| compound | space group | system | theory | surface energy per unit area [J m-2] |
|---|---|---|---|---|
| Zr(C2O4)(OH)2 | C2/c | (11-1) surface, ending in H over O | r2SCAN | 0.37 |